Simulation summary

r2SCAN run on Ti-Cu-Zn compound Ti3CuZn12 [P4/mmm, tetragonal] finished: unit cell volume (Z = 1) = 227.5 Å³
LDA run on Ni-Pd-Cu-Sn compound Ni2PdCuSn4 [P-3m1, trigonal] finished: unit cell volume (Z = 1) = 139.7 Å³
PBEsol run on Ac4CuAg3O4SeS3 [Cm] finished: unit cell volume = 613.6 Å³, number of formula units Z = 2, volume per atom = 19.18 Å³
r2SCAN run on SrMg2Zn2Ga2 [R-3m] finished: unit cell volume (hexagonal axes) = 445.5 Å³, number of atoms in the cell = 21, volume per atom = 21.21 Å³
PBEsol run on scandium titanium niobium silicide (ScTiNb2Si2) [Ima2, orthorhombic] finished: unit cell volume (48 atoms) = 815.8 Å³
r2SCAN run on cubic Rb2AgSbCl6 finished: unit cell volume = 1200 Å³, number of atoms in the cell = 40
HISS run on Cd2Ge2P3As [C2] finished: unit cell volume = 363.8 Å³, number of formula units Z = 2, volume per atom = 22.74 Å³
r2SCAN run on Zr9Ga2C6 [P2/m] finished: unit cell volume (Z = 2) = 534.5 Å³